When CsAuSe [Cmcm, #63] is calculated with r²SCAN and r²SCAN+rVV10, the high-frequency dielectric constant ε∞ is 4.50, the ionic contribution to the dielectric constant is 2.68, the n is 2.12, the birefringence Δn is 0.475, the reflectance R (hν < Eg) is 0.129 and the electronic part of the polarisability (αel) is 13.4 Å³ per formula unit.
When an Al substitutional on Zn (Al_{Zn}) in pirquitasite (Ag₂ZnSnS₄) [I-4, #82] (in the growth regime where the defect forms most readily) is calculated with r²SCAN with HSE06 band edges, the charge-state +1 formation energy (EF at the VB maximum) is -0.70 eV, the charge-state 0 formation energy (EF at the VB maximum) is 0.90 eV and the charge-state -1 formation energy (EF at the VB maximum) is 3.00 eV.
We ran HSE on the KBiP₂S₇(100) surface [P2₁/c, #14] (S termination above S and BiS, from the bulk band edges) and found that its surface electron affinity χ is 3.82 eV.
When Li₂ZrGeTe₄ [P2/m, #10] is calculated with r²SCAN+rVV10, the Vzz(Zr) is -4.37 ×10²¹ V/m², the EFG asymmetry parameter η at the Zr site is 0.38, the size of the Zr NMR quadrupolar coupling CQ is 18.6 MHz, the maximum zirconium nuclear quadrupole resonance (NQR) frequency is 5.43 MHz, the Vzz(Ge) is 1.87 ×10²¹ V/m² and the EFG asymmetry parameter η at the Ge site is 0.18.